Calculated properties

| Formula | Symmetry | Method | Result |
|---|---|---|---|
| tetragonal La<sub>3</sub>Co<sub>2</sub>Si<sub>2</sub>N<sub>3</sub> | I4/mmm | r2SCAN meta-GGA | La 5d electron count per atom (filled states) 1.6; lanthanum 5d band centre (filled states only, Fermi level at zero) -2.78 eV; La 4f electron count per atom (filled states) 0.2; lanthanum 4f band centre (filled states only, Fermi level at zero) -2.23 eV; Co 3d electron count per atom (filled states) 8.0; cobalt 3d band centre (filled states only, Fermi level at zero) -1.85 eV |
| tetragonal TlInF<sub>2</sub> | P4mm | r²SCAN+rVV10 | Tl 6s electron count per atom (filled states) 1.7; occupied Tl 6s band center relative to the valence band maximum -4.92 eV; Tl 6p electron count per atom (filled states) 0.8; occupied Tl 6p band center relative to the valence band maximum -3.92 eV; In 5s electron count per atom (filled states) 1.3; occupied In 5s band center relative to the valence band maximum -3.31 eV |
| orthorhombic BaAu<sub>2</sub>SnS<sub>4</sub> | C222<sub>1</sub> | r²SCAN+rVV10 | Ba 5p electron count per atom (filled states) 6.0; occupied Ba 5p band center relative to the valence band maximum -12.99 eV; Au 5d electron count per atom (filled states) 9.6; occupied Au 5d band center relative to the valence band maximum -3.55 eV; Sn 5s electron count per atom (filled states) 1.2; occupied Sn 5s band center relative to the valence band maximum -8.86 eV |
| Y4SnGeTe2 | I-4m2 | r²SCAN+rVV10 | Te 5p electron count per atom (filled states) 4.5; tellurium 5p band centre (filled states only, Fermi level at zero) -3.76 eV |